Simulation summary

Task: estimate the r2SCAN+U+rVV10 result for PbCrSn2Cl8 (P-1).
Answer: calculated smallest direct gap 1.59 eV and calculated electronic band gap E_g with SOC included 1.43 eV

Q: What does r2SCAN with HSE06 band edges give for the a-ZrO2/Ba3Ni interface (remark: a learned potential made the glass; doubtful)?
A: The Φ_Bp is 4.39 eV.